We ran PET-OMat-S (machine-learned potential) on Cs2TlNiF6 [Fm-3m] and found that its cell volume V (40 atoms) is 732.3 Å³.
When CuSn2 [#65] is calculated with PET-MAD-S 1.6 (machine-learned potential), the cell volume V (12 atoms) is 269.0 Å³ and the volume per atom is 22.41 Å³.
We ran r2SCAN+rVV10 on KAg3Te2 [#12] and found that its cell volume V (24 atoms) is 651.4 Å³.
We ran PET-MAD-S 1.6 (machine-learned potential) on Ru3Al2Ge [#10] and found that its cell volume V is 79.73 Å³ and its number of atoms in the cell is 6.
We ran DFT (r2SCAN) on Y3CrC3 [#63] and found that its cell volume V (28 atoms) is 455.3 Å³.
We ran DFT (r2SCAN) on Ca(BF4)Br [#160] and found that its cell volume V (hexagonal axes) is 388.9 Å³ and its number of formula units Z is 3.
We ran rVV10 on NbReMo2Se8 [#25] and found that its cell volume V (12 atoms) is 256.7 Å³.
We ran r2SCANh on CdInGaGeN4 [#7] and found that its cell volume V (Z = 2) is 209.6 Å³ and its volume per atom is 13.10 Å³.
We ran DFT (r2SCAN) on NiCu2ZnSb2 [#160] and found that its cell volume V (hexagonal axes, 18 atoms) is 307.6 Å³.
When Mg3RuO5 [#36] is calculated with DFT (r2SCAN), the cell volume V (36 atoms) is 356.4 Å³.
We ran DFT (r2SCAN) on SrCo2Al9 [#191] and found that its cell volume V (Z = 1) is 208.1 Å³.
When SnY3C [#221] is calculated with DFT (PBEsol), the cell volume V (5 atoms) is 112.9 Å³.